r²SCAN+rVV10 shifted to the HSE06 gap run on C₄H₁₆N₂O₁₀ (P1̄) finished: photon energy hν at the 1 per micron onset of direct absorption = 6.45 eV, calculated E_onset − Eg = 0.14 eV, photon energy hν at the 10 per micron onset of direct absorption = 7.61 eV, α at 589 nm (direct transitions only) = 0.00 per μm, ideal solar cell efficiency for a 0.5 μm thick absorber with direct absorption only = 0.0 %